First-principles data

crystal, symmetry, theory, vibrational free energy (50 K) [meV/atom], vibrational free energy (100 K) [meV/atom], vibrational free energy (200 K) [meV/atom], vibrational free energy (298 K) [meV/atom], vibrational free energy (600 K) [meV/atom], vibrational free energy (1000 K) [meV/atom]
orthorhombic MnPt₅, No. 65, r2SCAN, 24, 19, -4, -38, -188, -446